tetragonal CuNiSn (#139) by PET-OMat-S (machine-learned potential) => unit-cell volume 180.4 Å³, number of formula units Z 4
cubic AuLiSb (#215) by PET-OMat-S (machine-learned potential) => volume of the conventional unit cell 272.6 Å³, number of atoms in the cell 12, volume per atom 22.72 Å³
hexagonal CMo (#194) by SevenNet-0 (machine-learned potential) => unit cell volume (Z = 2) 42.12 Å³
trigonal CaCu₂P₂Sn (#164) by r2SCAN => volume of the unit cell (6 atoms) 111.8 Å³
TiFe3CoAu (R3m) by EAM (force field) => conventional cell volume (hexagonal axes) 238.1 Å³, number of formula units Z 3, volume per atom 13.23 Å³
monoclinic Mo₄TiV (#12) by r2SCAN => unit cell volume 182.3 Å³, number of atoms in the cell 12
Ni2SnSi (Pbcm) by r2SCAN => unit-cell volume (16 atoms) 229.8 Å³
orthorhombic AgInTe₂ (#31) by PET-OMat-S (machine-learned potential) => unit-cell volume 283.3 Å³, number of atoms in the cell 8